We ran r2SCAN with HSE06 band edges on Dy on Li's site in Li3DySb2 (P-3m1) (site 1a at 0 0 0, in the growth that favours it most) (remark: further charges may be stable) and found that its formation energy (charge +2, Fermi level at VBM) is 0.49 eV, its formation energy (charge +1, Fermi level at VBM) is 0.59 eV and its formation energy (charge 0, Fermi level at VBM) is 0.71 eV.